Computed values

SevenNet-0 (machine-learned potential) predicts that Fe₃Pt₁₂Cu (P4/mmm) (remark: not the ground state) has a volume of 15 Å3/atom.